Calculated properties

## CuBe3 (space group P63/mmc)
DFT (PBE) results
net moment per formula unit: 0.00 μB

## FeK2Ge3Se8 (space group P2_1, monoclinic)
vdW-DF3-opt2 results
remark: in its own antiferromagnetic order
net moment per formula unit: 0.00 μB

## PbCu2S3 (space group Cmc21)
DFT (r2SCAN) results
net moment per formula unit: 0.00 μB

## ZrSr3O5 (space group P-6m2, hexagonal)
DFT (r2SCAN) results
net moment per formula unit: 0.00 μB

## LiBC2O6 (space group C2)
DFT (r2SCAN) results
net moment per formula unit: 0.00 μB

## PdSe6Br2 (space group P-1, triclinic)
optB86b-vdW results
net moment per formula unit: 0.00 μB

## IrBiYSe5 (space group Pmc2_1, orthorhombic)
r²SCAN+rVV10 results
net moment per formula unit: 0.00 μB

## Fe2Na2O5 (space group P4/nmm, tetragonal)
DFT (r2SCAN) results
net moment per formula unit: 0.00 μB